Q: What does PBEsol give for Al2Ga2N3As [Cmm2]?
A: The lowest optical phonon frequency at Γ (imaginary shown as negative) is 131.4 cm^-1.